First-principles data

DFT-LDA predicts that Al2CuNiCo (space group P3m1, no. 156) has a calculated band gap of 0.00 eV.
r2SCAN meta-GGA gives PtCuAl2 (space group Fm-3m) a calculated band gap of 0.00 eV.
r2SCAN meta-GGA predicts that MgRbSb (space group Cmcm, no. 63) has a calculated band gap of 1.49 eV.
r2SCAN meta-GGA predicts that CoReN2 (space group P63/mmc) has a calculated band gap of 0.00 eV.